Calculated properties

compound, space group, system, functional, result
Ca3N6SnZr2, "C2/m, #12", T = 300 K, r2SCAN, a-axis phonon thermal conductivity κ_ph 9.0 W m-1 K-1; b-direction phonon thermal conductivity k_ph 8.3 W m-1 K-1; lattice part of the thermal conductivity along c 7.4 W m-1 K-1
BaGe4Rh2S6, "Pbca, #61", T = 300 K, r2SCAN, "phonon thermal conductivity 3.6 W m-1 K-1; phonon thermal conductivity of the isotopically pure crystal 3.7 W m-1 K-1; lattice thermal conductivity κ_L for 100 nm grains 2.2 W m-1 K-1; lattice contribution to the thermal diffusivity 1.9 mm²/s; ρc_v 1.87 MJ/(m³ K); anharmonic linewidth/frequency (heat-capacity-weighted, %) 0.95"